{"formula": "GaY₅S₅", "sg": "C2/m", "xc": "r²SCAN", "λ_dip (reflectance) [nm]": 510, "minimum reflectance of the dip [%]": 21}
{"formula": "GaPdMg₂Ba", "sg": "P4/mmm", "xc": "r²SCAN", "λ_dip (reflectance) [nm]": 740, "minimum reflectance of the dip [%]": 41}
{"formula": "ScRhAgIn", "sg": "F-43m", "xc": "r²SCAN", "λ_dip (reflectance) [nm]": 560, "minimum reflectance of the dip [%]": 39}
{"formula": "Ni3N", "sg": "P6322", "xc": "r²SCAN", "λ_dip (reflectance) [nm]": 440, "minimum reflectance of the dip [%]": 46}
{"formula": "Al₂Cu₂Sc", "sg": "I4/mmm", "xc": "r²SCAN", "λ_dip (reflectance) [nm]": 520, "minimum reflectance of the dip [%]": 38}
{"formula": "HfTi2AlN", "sg": "P4/mmm", "xc": "r²SCAN", "λ_dip (reflectance) [nm]": 690, "minimum reflectance of the dip [%]": 44}
{"formula": "Ti₂PtSe₆", "sg": "C2/m", "xc": "r2SCAN+rVV10", "λ_dip (reflectance) [nm]": 540, "minimum reflectance of the dip [%]": 36}
{"formula": "IrRuMnNb", "sg": "F-43m", "xc": "r²SCAN", "λ_dip (reflectance) [nm]": 430, "minimum reflectance of the dip [%]": 56}
{"formula": "SnPd₄Se₈", "sg": "F-43m", "xc": "r²SCAN", "λ_dip (reflectance) [nm]": 480, "minimum reflectance of the dip [%]": 37}
{"formula": "Ca3Pt3In", "sg": "Cmcm", "xc": "r²SCAN", "λ_dip (reflectance) [nm]": 490, "minimum reflectance of the dip [%]": 38}
{"formula": "Al₃Pd₂IrY₃", "sg": "P-62m", "xc": "r²SCAN", "λ_dip (reflectance) [nm]": 410, "minimum reflectance of the dip [%]": 39}
{"formula": "Pt₂Li₃Si", "sg": "I4₁/amd", "xc": "r²SCAN", "λ_dip (reflectance) [nm]": 480, "minimum reflectance of the dip [%]": 46}
{"formula": "AlIrSr", "sg": "P4/nmm", "xc": "r²SCAN", "λ_dip (reflectance) [nm]": 550, "minimum reflectance of the dip [%]": 52}
{"formula": "GaY₃", "sg": "Immm", "xc": "r²SCAN", "λ_dip (reflectance) [nm]": 690, "minimum reflectance of the dip [%]": 50}
{"formula": "Sn₅Sc₃", "sg": "Fddd", "xc": "r²SCAN", "λ_dip (reflectance) [nm]": 420, "minimum reflectance of the dip [%]": 52}
{"formula": "Sn₈Mg₃Ba₃", "sg": "Immm", "xc": "r²SCAN", "λ_dip (reflectance) [nm]": 660, "minimum reflectance of the dip [%]": 45}